* triclinic Rb3LiNb4(PO4)8 in P1: HSE total magnetic moment 0.00 μB/formula unit
* hexagonal Ti3Co2Ga3 in P-62m: r²SCAN total magnetic moment 0.00 μB/formula unit
* monoclinic Li3HgZn2In3S9 in Cm: r²SCAN total magnetic moment 0.00 μB/formula unit
* tetragonal RbAl4Sb3Te2 in P-4m2: r2SCAN+rVV10 total magnetic moment 0.00 μB/formula unit
* tetragonal ScMn2In4 in I4/mmm: GGA-PBEsol (remark: another spin order may be lower) total magnetic moment 5.58 μB/formula unit
* trigonal Na11Tl3Mn2O9 in P3: PBE+U (remark: another spin order may be lower) total magnetic moment 10.0 μB/formula unit
* hexagonal AgMnGeO4 in P6_222: r²SCAN (remark: another spin order may be lower) total magnetic moment 1.3 μB/formula unit
* monoclinic WRe3ON7H4 in Pm: r²SCAN total magnetic moment 0.00 μB/formula unit
* cubic MnIrNiIn in F-43m: GGA-PBE (remark: another spin order may be lower) total magnetic moment 4.47 μB/formula unit
* Cd7ZnTe8 in F-43m: r2SCANh total magnetic moment 0.00 μB/formula unit
* tetragonal ScZr3As4 in P4/mmm: r²SCAN total magnetic moment 0.00 μB/formula unit
* cubic Fe3PdC in Pm-3m: HISS total magnetic moment 10.23 μB/formula unit
* orthorhombic NiFeSe2 in Pmma: r2SCAN+rVV10 total magnetic moment 0.00 μB/formula unit
* rhombohedral Na2CoSnI6 in R3: PBEsol+SOC (remark: another spin order may be lower) total magnetic moment 2.33 μB/formula unit
* rhombohedral HfCrC2 in R-3m: GGA-PBE (remark: another spin order may be lower) total magnetic moment 1.55 μB/formula unit
* monoclinic RbCuU2V2O12 in P2_1/c: r²SCAN total magnetic moment 0.00 μB/formula unit